First-principles data

[r²SCAN shifted to the HSE06 gap] tetragonal BeCa3ON2 (P4/mmm): calculated onset above band gap = 0.72 eV, onset of direct absorption at 10 per μm = 3.59 eV, direct absorption at 589 nm = 0.00 per μm, efficiency of an ideal solar cell 0.5 μm thick by direct absorption = 3.4 %
[HSE] YNiSb (F-43m), (110) surface, ending in YNiSb over YNiSb, from the bulk band edges: surface ionization energy = 3.7 eV
[r²SCAN] orthorhombic TaNpCa2N5 (Cmc21): electrons per atom (filled shells, Np 6d) = 2.0, band centre from the valence band top (filled shells, Np 6d) = -3.05 eV, electrons per atom (filled shells, Np 5f) = 3.8, band centre from the valence band top (filled shells, Np 5f) = -1.09 eV, electrons per atom (filled shells, Ta 5d) = 2.8, band centre from the valence band top (filled shells, Ta 5d) = -3.15 eV
[r²SCAN] γ-Y2Si2O7 (P21/c), at 600 K: frequency below which heat is carried (50%) = 70 cm-1, frequency below which heat is carried (90%) = 317 cm-1
[r²SCAN] RhPd4 (R-3m): log moment slope with log volume = 2.03, hydrostatic bulk modulus = 188 GPa
[r²SCAN] amorphous La2Hf2O7, N on O's site, mean over sites, Fermi level at the valence band's top, against N2 molecules and O2 molecules (remark: the same calculation in HSE06 failed its lab check; a learned potential made the glass): formation energy (charge +1) = 3.98 eV, formation energy (charge 0) = 5.31 eV, formation energy (charge -1) = 6.75 eV
[r²SCAN] Ca5Au5Zn2 (C2/m): nearest neighbours (Au–Zn) = 2.56 Å, nearest neighbours (Au–Au) = 2.87 Å, nearest neighbours (Ca–Au) = 3.05 Å, nearest neighbours (Ca–Zn) = 3.09 Å
[r²SCAN] tetragonal Zn2IrBaGe (P4/mmm): mean interband ε2 from 800 to 2500 nm = 7.5
[vdW-DF2] orthorhombic CuThKS3 (Cmcm), neutral Cu-on-S antisite defect (5-fold site), 36-atom supercell, elemental reference states (remark: doubtful: it includes the strain energy of another functional's geometry): defect formation energy = 4.2 eV
[r²SCAN+rVV10] tetragonal Ta5Se2 (I4/mmm): bulk modulus = 89 GPa
[r²SCAN] trigonal TaTiC (P3m1): interband ε2 (3 eV) = 15, interband ε2 (5 eV) = 11
[HSE] SnGeO4 (Cmmm): calculated smallest direct gap = 3.054 eV
[r²SCAN+rVV10] 2D heterostructure In2Se3-oct/bismuth triiodide: binding energy = 10.6 meV/Å², spacing = 3.59 Å, interface dipole = 0.0908 eV
[r²SCAN] orthorhombic Ni2Si (Pmmn): resistivity times mean free path along worst axis = 29.6 ×10⁻¹⁶ Ω m²
[HSE06 + spin-orbit coupling] trigonal ZnCdTe2 (P3m1), holes: Seebeck coefficient at 900 K (doping 1e+18 per cm³) = 584 μV/K, Seebeck coefficient at 900 K (doping 1e+19 per cm³) = 389 μV/K, Seebeck coefficient at 900 K (doping 1e+20 per cm³) = 214 μV/K, Seebeck coefficient at 900 K (doping 1e+21 per cm³) = 79 μV/K
[GGA-PBEsol] cubic Ti3Si (Pm-3n), cell parameters taken from V3Si: bulk modulus = 262 GPa